* LuScIr2 (space group P4/mmm): DFT-r2SCAN root-mean-square Fermi velocity 6.62 10⁵ m/s, plasma frequency along a 3.89 eV, plasma frequency along b 3.89 eV, plasma frequency along c 5.25 eV
* rhombohedral Al₄Ti₂C₅ (space group R-3m): DFT-r2SCAN root-mean-square Fermi velocity 3.91 10⁵ m/s, plasma frequency along a 3.11 eV, plasma frequency along b 3.11 eV, plasma frequency along c 0.77 eV
* IrSi2 (space group Fm-3m): DFT-r2SCAN root-mean-square Fermi velocity 8.88 10⁵ m/s, plasma frequency along a 6.54 eV, plasma frequency along b 6.54 eV, plasma frequency along c 6.54 eV
* orthorhombic Ni₅Ge (space group Cmme): DFT-r2SCAN root-mean-square Fermi velocity 1.67 10⁵ m/s, plasma frequency along a 2.60 eV, plasma frequency along b 2.97 eV, plasma frequency along c 1.98 eV
* hexagonal MoTaN₂ (space group P-6m2): DFT-r2SCAN root-mean-square Fermi velocity 4.98 10⁵ m/s, plasma frequency along a 5.23 eV, plasma frequency along b 5.23 eV, plasma frequency along c 5.50 eV